First-principles data

monoclinic Na3Ce2PrS6 (C2/m) by DFT (r2SCAN) -> hole mass (along b) 33 m_e, hole mass (along a) 33 m_e
ilmenite-type CdSnO3 by DFT (LDA) -> formation energy -1.8 eV/atom